DFT results

According to MS-PBEl, ScIn2AlN4 (space group Pmm2) has a cell volume V of 92.10 Å³ and a number of atoms in the cell of 8.
At the r²SCAN+D4 level, C3PN3 (space group R3m) shows a cell volume V (hexagonal axes) of 487.2 Å³ and a number of atoms in the cell of 21.